crystal, symmetry, theory, remark, result
PdSe8Cl2, "Pbca, orthorhombic", r2SCAN+rVV10, -, cell volume V (Z = 4) 1184 Å³
LaMo2Ga2C, "P4/mmm, tetragonal", PET-OMAD-S (machine-learned potential), -, volume of the conventional unit cell (6 atoms) 100.4 Å³
CaPdAu4, F-43m, r2SCAN meta-GGA, -, unit cell volume 463.4 Å³; number of atoms in the cell 24
MnCu5Sn2, P4/mmm, r2SCAN meta-GGA, -, volume of the conventional unit cell 115.8 Å³; number of formula units Z 1; volume per atom 14.48 Å³
BaAu2AlSn, "P4/nmm, tetragonal", DFT (PBEsol), -, cell volume 237.1 Å³; number of atoms in the cell 10; volume per atom 23.71 Å³
ThSeF2, "Pmmn, orthorhombic", MS0, -, unit cell volume (8 atoms) 138.2 Å³
MnRuO4, "I41md, tetragonal", r2SCAN meta-GGA, -, unit cell volume (24 atoms) 237.4 Å³
marcasite-type RuTe2, "Pnnm, orthorhombic", r2SCAN meta-GGA, -, unit cell volume 138.6 Å³; number of formula units Z 2; volume per atom 23.11 Å³
Ni, "Im-3m, cubic", r2SCAN meta-GGA, -, unit cell volume (2 atoms) 21.18 Å³
Mg3Y2La, "P4/mmm, tetragonal", DFT (PBEsol), -, cell volume 165.2 Å³; number of atoms in the cell 6
Al4Se3O2, "C2/m, monoclinic", DFT (PBEsol), -, unit-cell volume (Z = 2) 289.1 Å³; volume per atom 16.06 Å³
IrPt2Sb6, "P-31m, trigonal", r2SCAN meta-GGA, -, volume of the unit cell (9 atoms) 212.0 Å³
BaPt2CuGa4, R-3m, r2SCAN meta-GGA, -, "cell volume V (hexagonal axes, Z = 3) 462.0 Å³; volume per atom 19.25 Å³"
CaMn2As2, P-3m1, DFT (PBEsol), not the ground state, unit-cell volume 90.69 Å³; number of atoms in the cell 5
Ta6CN2, P-31m, r2SCAN meta-GGA, -, unit cell volume 120.9 Å³; number of atoms in the cell 9
cubic Cs2SnBr6, -, PET-OMat-S (machine-learned potential), -, conventional cell volume 1434 Å³; number of atoms in the cell 36; volume per atom 39.82 Å³
Y2AuP2O, C2/m, r2SCAN meta-GGA, -, unit cell volume (Z = 4) 448.6 Å³; volume per atom 18.69 Å³
LuAsO4, "P4/nbm, tetragonal", DFT (PBEsol), -, cell volume V (12 atoms) 132.4 Å³
Ti4N, "Cmmm, orthorhombic", HISS, -, unit cell volume (10 atoms) 142.5 Å³
Fe, "Fm-3m, cubic", MACE-MPA-0 (machine-learned potential), -, volume of the unit cell (4 atoms) 41.18 Å³; volume per atom 10.29 Å³
FeTi6N4, "Cmcm, orthorhombic", r2SCAN meta-GGA, -, volume of the conventional unit cell (Z = 4) 477.0 Å³; volume per atom 10.84 Å³
Ta2VCN2, "Ama2, orthorhombic", r2SCAN-L, -, conventional cell volume 264.9 Å³; number of formula units Z 4; volume per atom 11.04 Å³
TiGeO4, "I-4m2, tetragonal", HSE06 hybrid DFT, -, unit cell volume (12 atoms) 130.8 Å³; volume per atom 10.90 Å³
Tl3AuTeO5, "P-1, triclinic", r2SCAN meta-GGA, -, unit cell volume 355.8 Å³; number of atoms in the cell 20